Computed values

r²SCAN+rVV10 predicts that Cd₂K₂OSe₂ [C2/m] has a cell volume per atom of 25 Å³/atom. DFT (r2SCAN) predicts that Ga₈CoZr₂ [P4/mmm] has an E_f of -0.4 eV/atom. r²SCAN+rVV10 predicts that InBa₂GeTe₅ [Cmc2₁] has a centroid of the occupied Ge 4s PDOS (EF = 0) of -7.36 eV, a Ge 4p electron count per atom (filled states) of 2.2, a Te 5s electron count per atom (filled states) of 1.8, a centroid of the occupied Te 5s PDOS (EF = 0) of -10.41 eV, a Te 5p electron count per atom (filled states) of 4.7 and a centroid of the occupied Te 5p PDOS (EF = 0) of -1.77 eV. DFT (PBEsol) predicts that Fe3C [R-3c] has a magnetization M of 1.3 Bohr magnetons per atom. Experiment gives Fe3C (cementite, Pnma) a saturation moment per atom of 1.2 μB (291 K, average per Fe atom at 18 C). DFT (r2SCAN) predicts that Rh₂Ru [I4/mmm] has an imaginary part of the dielectric constant due to interband transitions at 3 eV of 19 and an imaginary part of the dielectric constant due to interband transitions at 5 eV of 3.9. DFT (r2SCAN) predicts that Sr2CaAg [Pnma] has a density of 3.33 g cm⁻³, an energy relative to the most stable decomposition products of 13 meV per atom and a DOS at the Fermi level of 0.96 per eV per atom. Meep, on r²SCAN with the gap of HSE06 gives SnIF [P2₁] a wire-grid extinction ratio (ER) at λ = 248 nm of 45.9 dB and a wire-grid polarizer transmittance at 248 nm of 39 %. DFT (r2SCAN) gives Pd₂BaF₁₁ [I4/mcm] an E_f of -1.9 eV/atom. r²SCAN+rVV10 gives ZnS(110) [F-43m] on Si₃Ge(112) [P-4m2] [diamond structure (110)] (remark: not checked against measurements) a valence band offset Ev(ZnS) − Ev(Si₃Ge) of -1.65 eV and a conduction band offset Ec(ZnS) − Ec(Si₃Ge) of 0.61 eV. hybrid DFT (HSE06) predicts that NbNa₃O₄ [P2/c] has a theoretical minimum direct band gap of 5.62 eV and a theoretical Eg^SOC of 5.56 eV. hybrid DFT (HSE06) gives Sn on Bi's site in Bi2WO4(TeO3)2 [C2/c] a transition level ε(1+/1-) measured from the VBM of 2.05 eV and a transition level ε(1+/1-) measured down from the CBM of 1.86 eV. optB88-vdW predicts that TiTaMoAl [Cmm2] has an electronic DOS in a window of about ±0.4 eV centered on the Fermi energy of 0.565 states/eV per atom. SevenNet-0 (machine-learned potential) predicts that AlNiLa [P-62m] has a cell volume per atom of 20 Å³/atom. PET-OMat-S (machine-learned potential) predicts that CaYPt4Zn2 [P-6m2] has a lowest zone-center optical phonon frequency (negative if imaginary) of 50.05 1/cm. QSGW gives ordered Sn₀.₅Si₀.₅O₂ [Cmmm] a theoretical bandgap energy of 5.8 eV. DFT (r2SCAN) gives ZnPd₆Sb [P4/mmm] an imaginary part of the dielectric constant due to interband transitions at 0.5 eV of 40, an imaginary part of the dielectric constant due to interband transitions at 0.75 eV of 44, an imaginary part of the dielectric constant due to interband transitions at 1 eV of 50, an imaginary part of the dielectric constant due to interband transitions at 1.25 eV of 47, an imaginary part of the dielectric constant due to interband transitions at 1.5 eV of 39 and an imaginary part of the dielectric constant due to interband transitions at 2 eV of 26. DFT (r2SCAN) gives HfGdN₂ [R-3m] a first-neighbor distance r(Hf–N) of 2.27 angstrom and a first-neighbor distance r(Gd–N) of 2.47 angstrom. MACE-MPA-0+D3(BJ) (machine-learned potential) predicts that Sb4Se3 [R-3m] (+2% uniaxial strain along [1-100]) has a lowest zone-center optical phonon frequency (negative if imaginary) of 42.27 1/cm. r²SCAN+rVV10 gives the SmBr₃(001) surface [Cmcm] (Br-terminated, with SmBr beneath, from the bulk band edges) (remark: 4f levels left out) a valence band maximum below the vacuum level of 7.3 eV. r²SCAN+U gives Ti₄BCl₆ [P-42₁m] an E above hull of 19 meV per atom and a density of 2.95 g cm⁻³. r²SCAN with spin–orbit coupling gives positive charge carriers (holes) in Ag₂Y₂Te₃Se [Cm] (remark: The undoped crystal's own electrons and holes change the coefficient by 10 μV/K or more up to 10¹⁸ per cm³ at 900 K, and the second set's often at heavier doping and lower temperature too. Those values hang on the gap, and on giving electrons and holes the same relaxation time. r2SCAN usually makes a gap too narrow. HSE06 gives these bands a gap of 1.23 eV) a thermopower S with 1e+18 carriers/cm³ at 300 K of 371 μV/K, a thermopower S with 1e+19 carriers/cm³ at 300 K of 185 μV/K, a thermopower S with 1e+20 carriers/cm³ at 300 K of 61 μV/K and a thermopower S with 1e+21 carriers/cm³ at 300 K of 38 μV/K. hybrid DFT (HSE06) gives the CuYSTe(010) surface [P2₁/c] (t_film = 11.0 Å) a surface electron affinity of 4.5 eV. r²SCAN+rVV10 gives a boron interstitial defect in Sc₃Sb₂Te [Immm] an E_bind (single B interstitial) of -2.41 eV, an effective volume of one added boron atom of 7.5 Å³ and a B-induced change in net cell magnetic moment (one atom added) of 0.00 μB. DFT (r2SCAN) gives Ti₂PbO₆ [C2/m] a bulk modulus B of 160 GPa. r²SCAN with HSE06 band edges predicts that interstitial N in Ge3N4 [P31c] (remark: further charges may be stable) has a ZPL position for hole capture by a center of charge -1 of 2.34 eV, a Franck–Condon relaxation energy on hole trapping by the -1 charge state of 1.07 eV, an average phonon energy for hole capture in charge state -1 of 71 meV, a Huang–Rhys factor (lower bound) for hole capture in the -1 charge state of 15.1, a classical hole capture barrier (q = -1) of 0.37 eV and a peak photon energy emitted if hole capture by the -1 charge state is radiative of 1.26 eV. DFT (r2SCAN) gives the PbHgSr(0001) surface [P6₃mc] (terminated by a half-occupied layer of Sr, with Pb beneath) an E_vac − EF of 2.6 eV. MS2 predicts that CdPb₃Se₄ [P4/mmm] (-1% biaxial strain parallel to (100)) has a theoretical bandgap energy of 0.0 eV. DFT (r2SCAN) predicts that SrB₆ [Pm-3m] (remark: without LO-TO splitting) has a highest-frequency Γ mode without LO–TO splitting of 1208 1/cm. DFT (r2SCAN) predicts that GaZnPt₂La [I-4m2] has a mean Bader basin volume V_Bader of La of 21.1 Å³, a mean Bader basin volume V_Bader of Pt of 24.7 Å³, a mean Bader basin volume V_Bader of Zn of 13.4 Å³ and a mean Bader basin volume V_Bader of Ga of 14.5 Å³. DFT (r2SCAN) gives ScFe [R-3m] a maximum magnetic moment on an individual atom of 2.54 μB, a magnetic polarization J of 0.57 T, an absolute spin polarisation at the Fermi level of 32 % and a ferromagnetic stabilization energy relative to the lowest competing magnetic order of 28 meV per magnetic atom. DFT (PBEsol) gives La₃CAs [Pm-3m] a lowest zone-center optical phonon frequency (negative if imaginary) of 68.05 1/cm. HSE06 with spin–orbit coupling predicts that positive charge carriers (holes) in Mg₂Cs₃Cl₇ [I4/mmm] (remark: The holes are so heavy that they may hop rather than move in bands, which the calculation assumes) has a maximum power factor divided by relaxation time at 300 K of 17 ×10¹⁰ W/(m K² s), a maximum power factor divided by relaxation time at 600 K of 24 ×10¹⁰ W/(m K² s) and a maximum power factor divided by relaxation time at 900 K of 27 ×10¹⁰ W/(m K² s).